rock-salt InN in Fm-3m / DFT (LDA) / unit cell volume 99.28 Å³ / number of atoms in the cell 8
RbF$_{2}$ in I4/mmm / DFT-HSE06 / unit cell volume 118.1 Å³ / number of atoms in the cell 6
alpha-Zr in P63/mmc / PBE+D3 / unit cell volume 44.90 Å³ / number of atoms in the cell 2 / volume per atom 22.45 Å³
InBN$_{2}$ in Pmn2$_{1}$ / DFT (LDA) / unit cell volume (8 atoms) 77.37 Å³
Ti$_{2}$CN in Pmmn / PET-OMat-S (machine-learned potential) / unit cell volume 79.24 Å³ / number of atoms in the cell 8
AlAuS$_{2}$ in R$\bar{3}$m / r²SCAN+D4 / unit cell volume (hexagonal axes) 228.9 Å³ / number of formula units Z 3 / volume per atom 19.08 Å³
TiZr$_{2}$Se$_{6}$ in C2/m / r²SCAN+rVV10 / unit cell volume 441.3 Å³ / number of atoms in the cell 18
CaAg3F6 in C2/m / DFT-r2SCAN / unit cell volume 308.4 Å³ / number of formula units Z 2
ZrSc$_{2}$N$_{3}$ in Immm / DFT-HSE06 / unit cell volume (Z = 2) 137.5 Å³
Ti6Al3C2N in Cm / DFT-PBEsol / unit cell volume 320.8 Å³ / number of atoms in the cell 24
Ga$_{2}$CaO$_{4}$ in Fd$\bar{3}$m / r²SCAN+U / unit cell volume 655.8 Å³ / number of atoms in the cell 56
MgPbSSe in Pmm2 / DFT-PBEsol / unit cell volume (4 atoms) 119.8 Å³
silicocarnotite-type Y$_{2}$Ca$_{3}$Si$_{3}$O$_{12}$ / DFT-r2SCAN / unit cell volume (Z = 4) 1041 Å³
ordered TiTa$_{0.5}$Nb$_{0.5}$O$_{4}$ in Pm / PET-OMat-S (machine-learned potential) / unit cell volume (12 atoms) 138.4 Å³
WNb$_{2}$O$_{6}$ in P4$_{2}$/mnm / PET-OMat-S (machine-learned potential) / unit cell volume (18 atoms) 222.2 Å³ / volume per atom 12.34 Å³
Ca2FeO3 in C2/m / r²SCAN+U / unit cell volume 149.3 Å³ / number of atoms in the cell 12
Np$_{3}$Li$_{2}$KS$_{8}$ in R3m / r²SCAN+rVV10 / unit cell volume (hexagonal axes) 1042 Å³ / number of atoms in the cell 42 / volume per atom 24.80 Å³
Pb$_{2}$RbCsSTe$_{2}$ in Cm / TPSS / unit cell volume 627.3 Å³ / number of atoms in the cell 14 / volume per atom 44.80 Å³
ZnRhNb in P6$_{3}$/mmc / DFT-r2SCAN / unit cell volume (Z = 2) 89.16 Å³ / volume per atom 14.86 Å³
ordered Ba$_{0.5}$Ca$_{0.5}$TiO$_{3}$ in Cm / DFT (LDA) / unit cell volume (20 atoms) 235.7 Å³
ordered HfSe$_{0.25}$S$_{0.25}$Te$_{1.5}$ in P3m1 / MACE-MPA-0+D3(BJ) (machine-learned potential) / unit cell volume (12 atoms) 333.7 Å³ / volume per atom 27.81 Å³
Sr2RuZnO6 in C2/m / MACE-MPA-0 (machine-learned potential) / unit cell volume (Z = 2) 255.9 Å³
MoK$_{2}$RbSe$_{4}$ in I$\bar{4}$2m / MACE-MPA-0 (machine-learned potential) / unit cell volume 550.5 Å³ / number of formula units Z 2
Co$_{2}$MoTi$_{3}$Si$_{2}$Ge in Pm / r²SCAN+rVV10 / unit cell volume (9 atoms) 122.4 Å³